Computed values

Calculations on SrGe₄ (R3̄m, No. 166) with HSE06 with spin-orbit coupling yield a bandgap calculated using HSE06 with SOC of 0.00 eV and an E_inv (HSE06, negative for inverted bands) of -0.53 eV.